Simulation summary

Formula  Symmetry  Method  Remark  Total spin moment [μB/formula unit]
rhombohedral BMnO₃  R-3  r²SCAN+U+rVV10  -  4.0
Co5Al4Ge  P4/mmm  HISS  other calculations of this phase find no net moment  3.73
trigonal CsFeO₈S₂  P-3  r²SCAN+U  -  0.00
Sc2Mn4Ga3C3  C2/c  DFT-r2SCAN  -  1.60
hexagonal AlHfPt  P-62m  DFT-r2SCAN  -  0.00
Co3Ge  Fm-3m  DFT-HSE06  -  4.54
tetragonal OsPbSc₂  P4/mmm  DFT-r2SCAN  -  0.00
LiAuCl2  R-3m  DFT-r2SCAN  -  0.00
hexagonal CaCu₅  P6/mmm  DFT-r2SCAN  -  0.00
tetragonal FeIr₆Zn  P4/mmm  DFT-r2SCAN  -  0.00
orthorhombic Cr₅W₃  Amm2  DFT-r2SCAN  -  0.11
cubic F₃Nb₂O₃  I2₁3  DFT-r2SCAN  -  1.00
trigonal AsCdSn₂  P-3m1  r²SCAN+rVV10  -  0.00
trigonal CaSn₂  P-3m1  DFT-r2SCAN  -  0.00
orthorhombic Co₂N₂U  Cmcm  DFT-r2SCAN  -  2.74
ZrTaNbON4  Cmc21  SCAN  -  0.00
cubic Ba₂CrO₆Os  Fm-3m  DFT-PBE  -  0.00
monoclinic dititanium trioxide  C2/c  r²SCAN+U+rVV10  the magnetic order is undecided  0.00
tetragonal strontium hydride iodide  P4/nmm  vdW-DF3-opt2  -  0.00
chalcopyrite silver selenogallate  I-42d  r²SCAN+rVV10  -  0.00
orthorhombic AlCuNi  Cmcm  DFT-r2SCAN  -  0.00
hexagonal Nb₄S₈Sm  P6₃/mmc  DFT-r2SCAN  4f moments left out; the magnetic order is undecided  0.5
cubic FeMnPd₆  Fm-3m  DFT-PBE  another spin order may be lower  8.70
monoclinic FeI₆LiTc  C2  DFT-r2SCAN  -  0.00
AgNb2Te4  Pm  r²SCAN+rVV10  -  0.00
orthorhombic Bi₂CaO₉V₂  Aea2  PBE+U  -  0.00
orthorhombic CrIr  Pmma  DFT-PBE  -  0.00
cubic Ag₂GdIn  Fm-3m  DFT-r2SCAN  other calculations of this phase find no net moment  7.26
tetragonal Ge₃Nb  I4/mmm  DFT-r2SCAN  -  0.00
Mg4MnAu5  P4/mmm  DFT-r2SCAN  -  0.00
Cu6MoO8  Pm-3  r²SCAN+U  -  0.00
rhombohedral CuF₆Pb  R-3  DFT-r2SCAN  another spin order may be lower  1.00